[r2SCAN+rVV10] orthorhombic SbAsTe3 (Pnma): electron mass within layers = 0.20 m_e, electron density of states mass = 1.0 m_e, effective density of conduction states at 300 K = 2.6e+19 per cm³, distance to the next conduction band = 0.00 eV, hole mass = 0.22 m_e, hole mass within layers = 0.18 m_e